## RbBeCl₃ (rubidium beryllium chloride) [Cmc2₁, no. 36], uniaxial strain ε = +1.6% along [001]
DFT (PBEsol) results
lowest optical phonon frequency at Γ (imaginary shown as negative): 34.38 cm-1
mean electronic dielectric constant ε∞: 2.552
direction-averaged n(0): 1.597

## Hf₂BC [Cmcm, no. 63]
DFT (r2SCAN) results
lightness in the CIE L*a*b* color space: 72
color coordinate a*: 0.00
colour coordinate b*: 4
C*: 4

## ErCoO₃ perovskite
r²SCAN+U results
Pugh's ratio B/G: 1.98
longitudinal wave velocity: 6.50 km s⁻¹
transverse sound velocity: 3.57 km s⁻¹
mean sound speed: 3.98 km s⁻¹
Debye temperature TD: 549 K
glass limit of κ_lat: 1.6 W m-1 K-1

## cubic Sc₄C₃(110) on top of rhombohedral BaTiO₃(112̄0)
r²SCAN+rVV10 with HSE06 band edges results
valence band lineup (film measured from the substrate): 3.83 eV
conduction band lineup (film measured from the substrate): 1.13 eV

## SnPt₃O₈ (tin platinum oxide) [C2/m, no. 12]
MVS results
electron band mass: 1.02 m_0

## Dy-Ni-In compound DyNiIn₂ [Cmcm, no. 63]
DFT (r2SCAN) results
resistivity–mean free path product along the worst axis: 29.7 ×10⁻¹⁶ Ω m²

## BiInS₂ (bismuth indium sulfide) [R3̄m, no. 166]
r²SCAN+rVV10 results
absorption cross section per unit volume of a small sphere in water from 400 to 700 nm: 11 μm²/μm³
absorption cross section per unit volume of a small sphere in water from 700 to 1350 nm: 2.3 μm²/μm³

## La-Co-Ni-Pt compound La₂Co₂NiPt [Pmma, no. 51], ordering with Pmma symmetry, 0% of pairs unlike
PBEsol+DMFT results
calculated VBM–CBM gap: 0.00 eV

## Hg-Bi compound HgBi₂ [C2/c, no. 15]
r²SCAN+rVV10 results
remark: metallic, and in good metals electrons carry most of the heat
Pugh's ratio B/G: 4.44
longitudinal wave velocity: 2.16 km s⁻¹
transverse sound velocity: 0.90 km s⁻¹
mean sound speed: 1.01 km s⁻¹
Debye temperature TD: 96 K
glass limit of κ_lat: 0.22 W m-1 K-1

## amorphous Zn₀.₅₉Si₀.₂₁W₀.₂O₁.₆₁
r²SCAN+rVV10 results
remark: a learned potential made the glass
vibrational specific heat (harmonic, T = 500 K): 0.528 J/g·K
vibrational specific heat (harmonic, T = 600 K): 0.549 J/g·K

## WCrB (tungsten chromium boride) [Pnma, no. 62]
DFT (r2SCAN) results
Vzz(B): 0.32 ×10²¹ V/m²
ηQ(B): 0.27
B quadrupolar coupling constant CQ (absolute value): 0.316 MHz
highest zero-field quadrupole resonance frequency of the B nuclei: 0.160 MHz

## ScZrGa [P4/nmm]
DFT (LDA) results
calculated VBM–CBM gap: 0.00 eV

## hexagonal CaAgP(0001) with a rhombohedral TlErS₂(0001) overlayer
r²SCAN+rVV10 results
work of separation per unit area: 1.20 J m-2
closest atomic contact across the interface: 2.80 angstrom
interface dipole: 0.654 eV

## BaPdSi (barium palladium silicide) [P2₁3, no. 198]
HSE06 + spin-orbit coupling results
intrinsic Seebeck coefficient at 300 K: 8 uV/K
intrinsic Seebeck coefficient at 600 K: 16 uV/K
intrinsic Seebeck coefficient at 900 K: 22 uV/K

## GaAlN₂ (gallium aluminum nitride) [R3m, no. 160]
DFT (PBEsol) results
formation energy: -1.06 eV atom⁻¹

## amorphous Ho₀.₈Ta₀.₂O₁.₇ on a GaN substrate
r²SCAN with hybrid band edges results
remark: a learned potential made the glass; this method failed a lab check: barrier for electrons; 4f levels left out
conduction-edge offset (insulator minus the semiconductor): 1.774 eV

## KMgMnCl₆ (potassium magnesium manganese chloride) [C2/c, no. 15]
r²SCAN+U+rVV10 results
average on-site force constant of K: 33 N/m
average on-site force constant of Mg: 96 N/m
average on-site force constant of Mn: 181 N/m
average on-site force constant of Cl: 71 N/m

## amorphous Hf₀.₇₂Sr₀.₂₈OxNy (N/(N+O) = 0.18)
r²SCAN+rVV10 results
remark: a learned potential made the glass
average Born dynamical charge of hafnium: 4.57 e
average Born dynamical charge of nitrogen: -2.98 e
average Born dynamical charge of oxygen: -2.46 e
average Born dynamical charge of strontium: 2.62 e

## Al₂VF₉ (aluminum vanadium fluoride) [P3̄m1, no. 164]
r²SCAN+U results
average net Bader charge per Al atom: 2.66 e
average net Bader charge per V atom: 2.20 e
average net Bader charge per F atom: -0.84 e

## GePTe₃ [R3̄, no. 148], (0001) in-plane biaxial strain of +1.5%
PET-OMAD-S+D3(BJ) (machine-learned potential) results
lowest optical phonon frequency at Γ (imaginary shown as negative): 62.51 cm-1

## Ti-Cd compound Ti₂Cd [Fmmm, no. 69]
DFT (r2SCAN) results
cell parameter a: 4.008 angstrom
cell length b: 4.031 angstrom
c-axis lattice parameter: 13.49 angstrom
crystallographic density Dx: 6.342 g cm⁻³
mean NN distance: 2.818 angstrom
average bond length from Cd to its 12 closest atoms: 3.030 angstrom

## CsK2TlCl4 [P2/m], +1.5% biaxial strain in the (010) plane
TASK results
onset energy of strong light absorption (abs. coeff. 10/μm): 6.458 eV
R(589 nm): 4.774 %
589 nm refractive index: 1.559
imaginary refractive index (589 nm): 0.000
193 nm refractive index: 2.048
imaginary refractive index (193 nm): 0.115

## Zr-Ti-Ni compound Zr₂Ti₃Ni₂ [C2/m, no. 12]
DFT (r2SCAN) results
formation energy: -0.21 eV atom⁻¹

## Ta-Ir compound TaIr₂ [I4₁/amd, no. 141]
PET-OMat-S (machine-learned potential) results
polycrystalline shear modulus in the Voigt-Reuss-Hill approximation: 135.4 GPa
Hill Young's modulus EH: 351.7 GPa
elastic stiffness constant C11: 451.1 GPa
elastic stiffness constant C12: 242.9 GPa
elastic stiffness constant C13: 193.8 GPa
elastic stiffness constant C33: 453.9 GPa